Sc2Cr2C3 in #12
functional: r²SCAN
reflectivity at 450 nm: 43 %
reflectivity at 550 nm: 50 %
reflectivity at 633 nm: 48 %
reflectivity at 650 nm: 47 %

Sr3LaAl8 in Pmma
functional: r²SCAN
remark: the magnetic order is undecided
total magnetic moment per atom: 0.07 μ_B/atom